Computed values

PtSSe (P-3m1) | RPA@r2SCAN | ΔEf -0.4 eV per atom
CsTl2I3 (P-3m1, trigonal) | DFT-LDA | harmonic mean of the directional hole effective masses 0.742 mₑ | modulus of rigidity (Hill average) 7.92 GPa | Young's modulus (Voigt–Reuss–Hill average) 21.33 GPa | C11 34.14 GPa | C12 13.17 GPa
InSnBi (F-43m) | DFT (PBEsol) | C11 34.11 GPa | C12 42.33 GPa | C44 -0.99 GPa
Hf3B4 (Immm) | HSE06 hybrid DFT | calculated band gap 0.0 eV
Al2SbAs (I-42d, tetragonal) | an estimate of the branch point (r2SCAN+rVV10) | branch-point energy EBP above the valence-band edge 0.52 eV
WMo2NiB3 (Cmcm, orthorhombic) | r2SCAN meta-GGA | B 2p electron count per atom (filled states) 2.5 | occupied B 2p band centre relative to EF -5.27 eV
Cs2InH5 (P4/mmm, tetragonal) | r2SCAN meta-GGA (remark: without LO-TO splitting) | ω_max(Γ) 1363 1/cm
tetragonal Zr3Si(100)/tetragonal BaSrTi2O6(110) [perovskite (100)] interface | r2SCAN+rVV10 | shortest interatomic distance across the interface 2.15 Å | interface dipole potential step ΔV -0.52 eV
AgBi5Te8 (F-43m), at 300 K | r2SCAN+rVV10 | frequency at which the normalised accumulated lattice thermal conductivity for 100 nm crystallites reaches 50% 16 1/cm | frequency at which the normalised accumulated lattice thermal conductivity for 100 nm crystallites reaches 90% 74 1/cm
Pm-3n W(111) on P63/mmc MoTe2(0001) | r2SCAN+rVV10 with HSE06 band edges (remark: this method failed a lab check: a barrier's change between two metals on one substrate) | ΦBn 0.52 eV | ΦBp 0.69 eV
GdBiO2Br2 (P4mm, tetragonal) | r2SCAN+rVV10 | Gd-site Vzz 12.8 ×10²¹ V/m² | gadolinium electric field gradient (EFG) asymmetry parameter 0.00 | Gd quadrupolar coupling constant CQ (absolute value) 394 MHz | highest NQR transition frequency for Gd 197 MHz | Bi-site Vzz -11.7 ×10²¹ V/m² | bismuth electric field gradient (EFG) asymmetry parameter 0.00
tetragonal CaZnF4(112)/hexagonal CdS(11-20) interface | r2SCAN+rVV10 | work of separation W_sep 0.683 J m⁻² | shortest interatomic distance across the interface 2.22 Å | interface dipole potential step ΔV -0.140 eV
trigonal TiSe2(0001)/hexagonal TaSi2(0001) interface | r2SCAN+rVV10 | work of separation W_sep 1.10 J m⁻² | shortest interatomic distance across the interface 2.58 Å | work function of TiSe2 minus that of TaSi2 1.32 eV
MgCo2Sn (P4/mmm, tetragonal), Ga incorporated on the Sn sublattice (GaSn), 1/8 substitution | r2SCAN meta-GGA (remark: doubtful) | a-axis lattice constant 4.212 Å | cell parameter along the c axis 3.127 Å | average distance from the dopant site to its 14 nearest neighbors 2.748 Å | per-atom volume change ΔV/V0 0.255 %
Na2Pb3NpS6 (C2/m) | r2SCAN+rVV10 | abs(m_spin) on Np (SOC) 2.80 μ_B
Y6Si2AsTe3 (C2/m, monoclinic) | r2SCAN+rVV10 | occupied As 4p band centre relative to EF -3.03 eV | Te 5s electron count per atom (filled states) 1.6 | occupied Te 5s band centre relative to EF -12.18 eV | Te 5p electron count per atom (filled states) 4.6 | occupied Te 5p band centre relative to EF -3.81 eV
Sr2InTaO6 (P21/c), Mg on In's site | r2SCAN with HSE06 band edges | trap level Et − Ev (0/1-) 0.96 eV | trap depth Ec − Et (0/1-) 4.89 eV
ZnInAsSe (R3m, rhombohedral) | r2SCAN+rVV10 | C11 104 GPa | C12 42.4 GPa | C13 36.6 GPa | C33 113 GPa | C44 23.8 GPa | C14 -9.4 GPa
MnFe2CoNi2 (P4mm, tetragonal) | HSEsol | electronic DOS in a window of about ±0.2 eV centered on the Fermi energy 0.408 states/eV per atom | spin polarization P close to the Fermi level -52.47 % | maximum local spin moment 3.647 μ_B
Nb2Cr4Si3C3 (C2/c, monoclinic) | r2SCAN meta-GGA | magnetic moment 0.0 μB per atom
Mg4SeTe3 (R3m, rhombohedral) | r2SCAN meta-GGA | lowest zone-center optical phonon frequency (negative if imaginary) 32.68 1/cm | lattice thermal conductivity perpendicular to the c axis at room temperature 11.65 W/(m K) | c-axis lattice thermal conductivity at room temperature 8.866 W/(m K)
vanadium diphosphide (VP2) (P6/mmm, hexagonal) | PBEsol+DMFT | largest lasting magnetic moment of any d shell in the paramagnetic regime 0.458 μ_B | maximum equal-time d-shell moment 1.923 μ_B | quasiparticle mass renormalisation 1.349
ErBe13 (Fm-3c) | r2SCAN meta-GGA | ρ(300 K) 14 uOhm cm
CsH2N (Cm, monoclinic), (100)-plane biaxial strain: +2%, cell clamped out of plane | r2SCAN meta-GGA | lowest zone-center optical phonon frequency (negative if imaginary) 43.16 1/cm | orientationally averaged electronic relative permittivity εr,∞ 2.628 | static refractive index n(0) averaged over directions 1.621